Computed values

According to r2SCAN, La3Ir2Zn in Pnma has an energy above hull (E_hull) of 24 meV atom⁻¹, a cohesive energy per atom of 5.25 eV/atom, a DOS at the Fermi level of 0.80 per eV per atom, an unrenormalized Sommerfeld coefficient γ0 of 11.22 mJ/(mol K²), a ρ of 9.43 g/cm3 and a ΔEf with SOC of -0.644 eV/atom.
At the r2SCAN level, TiTaNi14 in No. 123 shows an energy above hull (E_hull) of 33 meV atom⁻¹, a cohesive energy per atom of 5.03 eV/atom, a DOS at the Fermi level of 0.74 per eV per atom, an unrenormalized Sommerfeld coefficient γ0 of 28.0 mJ/(mol K²), a ρ of 9.77 g/cm3 and a ΔEf with SOC of -0.170 eV/atom.
At the r2SCAN level, Ca3V2Cu2P4 in No. 164 shows an energy above hull (E_hull) of 54 meV atom⁻¹, a cohesive energy per atom of 4.33 eV/atom, a DOS at the Fermi level of 0.32 per eV per atom, an unrenormalized Sommerfeld coefficient γ0 of 8.1 mJ/(mol K²) and a ρ of 3.88 g/cm3.
According to r²SCAN+rVV10, Er5Sb3 in No. 193 has an energy above hull (E_hull) of 0.0 meV atom⁻¹, a DOS at the Fermi level of 0.67 per eV per atom, an unrenormalized Sommerfeld coefficient γ0 of 12.64 mJ/(mol K²), a ρ of 9.58 g/cm3, a net moment of the non-4f electrons of 0.76 μB per formula unit and a ΔEf with SOC of -1.066 eV/atom.